Computed values

Task: estimate the r2SCAN+rVV10 result for BiSbS [P$\bar{3}$m1].
Answer: unit cell volume (36 atoms) 1030 Å³ and volume per atom 28.62 Å³

Task: estimate the hybrid DFT (HSE06) result for ZnCu$_{2}$GeTe$_{4}$ [I$\bar{4}$].
Answer: unit cell volume 440.5 Å³, number of formula units Z 2 and volume per atom 27.53 Å³

Q: What does DFT (r2SCAN) give for HgLa$_{2}$ [P6$_{3}$/mmc]?
A: The unit-cell volume is 189.3 Å³ and the number of formula units Z is 2.

Task: estimate the DFT (r2SCAN) result for Y$_{2}$CaO$_{2}$ [I4/mmm].
Answer: conventional cell volume 263.2 Å³ and number of formula units Z 2

Task: estimate the PET-OMat-S (machine-learned potential) result for PbGe$_{4}$SiN$_{8}$ [I$\bar{4}$].
Answer: unit cell volume (28 atoms) 344.1 Å³

Q: What does SCAN give for PdAgO$_{2}$ [Pmmm]?
A: The unit cell volume (4 atoms) is 54.16 Å³.

Task: estimate the DFT (r2SCAN) result for Li3GeS2 [R-3m].
Answer: unit cell volume (hexagonal axes, 36 atoms) 639.7 Å³ and volume per atom 17.77 Å³

Q: What does DFT (r2SCAN) give for CuCsS [Cmcm]?
A: The cell volume is 405.4 Å³ and the number of formula units Z is 4.